DFT results

Crystal	Symmetry	Method	Remark	Result
orthorhombic CoCr₆Mn₂	Immm	r²SCAN	doubtful	unit-cell volume (Z = 2) 240.4 Å³
monoclinic ordered CdPbP₁.₅Sb₀.₅	C2	PBEsol	-	cell volume 454.6 Å³; number of atoms in the cell 16
MnFe3Al2	Cmmm	r²SCAN	-	conventional cell volume (12 atoms) 152.0 Å³
tetragonal Ca₂CdF₈Sn	P4mm	PBE+D3(BJ)	-	unit cell volume 180.9 Å³; number of atoms in the cell 12
monoclinic AlGa₂N₅Sc₂	C2/m	r²SCAN	-	unit cell volume 201.9 Å³; number of formula units Z 2
orthorhombic AuNi₂Sn	Cmcm	PET-MAD-S 1.6 (machine-learned potential)	-	volume of the conventional unit cell 231.3 Å³; number of atoms in the cell 16
cubic AsOsPd	F-43m	HSE06	-	unit cell volume 188.2 Å³; number of formula units Z 4; volume per atom 15.69 Å³
triclinic ordered Cu₂SiTe₁.₅Se₁.₅	P1	PBEsol	-	unit cell volume 273.6 Å³; number of atoms in the cell 12; volume per atom 22.80 Å³